Computed values

* CeCu3Cr4O12 (Im-3): r2SCAN+U ΔE_hull 1 meV per atom, density of states at the Fermi level 0.12 per eV per atom, bare linear specific-heat coefficient γ_b 5.6 mJ/(mol K²), calculated density 6.23 g cm⁻³
* ZrPd8Ga2 (C2/m): r2SCAN ΔE_hull 75 meV per atom, atomization energy per atom 4.62 eV per atom, density of states at the Fermi level 0.45 per eV per atom, bare linear specific-heat coefficient γ_b 11.6 mJ/(mol K²), calculated density 10.68 g cm⁻³
* HfFeSi (Pnma): r2SCAN C_v(50 K) 13.8 J/(mol K), C_v(100 K) 36.0 J/(mol K), C_v(200 K) 58.5 J/(mol K), C_v(298 K) 66.3 J/(mol K), C_v(600 K) 72.6 J/(mol K), C_v(1000 K) 74.1 J/(mol K)
* 1:2 ordered perovskite Ba3MgNb2O9: r2SCAN C_v(50 K) 56 J/(mol K), C_v(100 K) 142 J/(mol K), C_v(200 K) 252 J/(mol K), C_v(298 K) 303 J/(mol K), C_v(600 K) 352 J/(mol K), C_v(1000 K) 366 J/(mol K)
* Cu3Si (Pmmn): r2SCAN, quasi-harmonic to first order, at constant pressure, with the electrons' part, if any heat capacity at constant pressure at 300 K (r2SCAN) 97.2 J/(mol K)
* Ta2W3Mo4 (P-3m1): r2SCAN ΔE_hull 0.0 meV per atom, atomization energy per atom 7.06 eV per atom, density of states at the Fermi level 0.41 per eV per atom, bare linear specific-heat coefficient γ_b 8.73 mJ/(mol K²), calculated density 14.82 g cm⁻³, formation energy with SOC -0.129 eV per atom
* CrAu12Zn3 (P4/mmm): r2SCAN ΔE_hull 31 meV per atom, atomization energy per atom 3.16 eV per atom, density of states at the Fermi level 0.32 per eV per atom, bare linear specific-heat coefficient γ_b 11.8 mJ/(mol K²), calculated density 16.17 g cm⁻³, formation energy with SOC -0.113 eV per atom
* ScMgPt (Cmcm): r2SCAN ΔE_hull 9 meV per atom, atomization energy per atom 4.75 eV per atom, density of states at the Fermi level 0.61 per eV per atom, bare linear specific-heat coefficient γ_b 4.32 mJ/(mol K²), calculated density 7.85 g cm⁻³, formation energy with SOC -0.930 eV per atom
* RbSr(CO3)F (P-6m2): r2SCAN 50 K vibrational entropy 22.4 J/(mol K), 100 K vibrational entropy 68.6 J/(mol K), 200 K vibrational entropy 139.3 J/(mol K), 298 K vibrational entropy 187.6 J/(mol K), 600 K vibrational entropy 287.0 J/(mol K), 1000 K vibrational entropy 368.9 J/(mol K)
* SrO2 (I4/mmm): r2SCAN 50 K vibrational entropy 7.8 J/(mol K), 100 K vibrational entropy 27.6 J/(mol K), 200 K vibrational entropy 62.1 J/(mol K), 298 K vibrational entropy 86.4 J/(mol K), 600 K vibrational entropy 133.8 J/(mol K), 1000 K vibrational entropy 170.7 J/(mol K); vs experimental value: standard entropy 59 J/(mol K) (298 K)
* HfCoZn2 (Pmmn): r2SCAN ΔE_hull 61 meV per atom, atomization energy per atom 3.70 eV per atom, density of states at the Fermi level 0.43 per eV per atom, bare linear specific-heat coefficient γ_b 4.04 mJ/(mol K²), calculated density 10.48 g cm⁻³, formation energy with SOC -0.190 eV per atom
* ScMg16Al12 (I-43m): r2SCAN ΔE_hull 18 meV per atom, atomization energy per atom 2.63 eV per atom, density of states at the Fermi level 0.39 per eV per atom, bare linear specific-heat coefficient γ_b 26.7 mJ/(mol K²), calculated density 2.22 g cm⁻³